Simulation summary

HSE06 run on beta-Ga2O3, Ca-In pair (CaGa–InGa) (remark: shallow levels aren't counted) finished: upper limit of the stable charge-state range = 1 e, lowest stable charge state q_min = -1 e
HSE06 run on hafnium zirconium oxide (HfZrO4) in Pc, Ga-Mg pair (GaHf–MgHf), long-range-ordered alloy (remark: the host may rearrange around Ga_Hf–Mg_Hf(+2); shallow levels aren't counted) finished: upper limit of the stable charge-state range = 2 e